Simulation summary

Sr2HfZrO6 [P21/c] | DFT (r2SCAN) | unit cell volume (20 atoms): 275.4 Å³
Ir4Ru [I4/m] | DFT (PBEsol) | unit cell volume: 138.9 Å³ | number of formula units Z: 2
trigonal FeCoSi [P3m1, trigonal] | PET-OMat-S (machine-learned potential) | unit cell volume (Z = 2): 65.65 Å³ | volume per atom: 10.94 Å³
tetragonal AlN [P4₂/mnm, tetragonal] | hybrid DFT (HSE06) | unit cell volume: 86.39 Å³ | number of atoms in the cell: 8
triclinic Rb₂Li₂SiO₄ [P1̄, triclinic] | DFT (r2SCAN) | cell volume V (Z = 2): 288.2 Å³
trigonal LiPtGaCl₆ [P3̄1c, trigonal] | DFT (r2SCAN) | volume of the conventional unit cell (18 atoms): 361.7 Å³
tetragonal In₁₄GaBi [P4/mmm, tetragonal] | DFT (r2SCAN) | cell volume: 421.8 Å³ | number of formula units Z: 1
ZrTiSSe3 [Pm] | r2SCAN+rVV10 | unit cell volume: 139.3 Å³ | number of atoms in the cell: 6
Cd2SeTe [R3m] | PET-OMat-S+D3(BJ) (machine-learned potential) | volume of the unit cell (hexagonal axes): 758.5 Å³ | number of formula units Z: 6
triclinic Cu₃Re₂O₉ [P1̄, triclinic] | DFT (r2SCAN) | volume of the conventional unit cell (Z = 2): 402.6 Å³ | volume per atom: 14.38 Å³
monoclinic NbSn₂Se₆ [C2/m, monoclinic] | rev-vdW-DF2 | unit cell volume (18 atoms): 457.2 Å³
rhombohedral BaAu₆Sn₈ [R3̄, rhombohedral] | DFT (r2SCAN) | cell volume V (hexagonal axes, Z = 3): 1206 Å³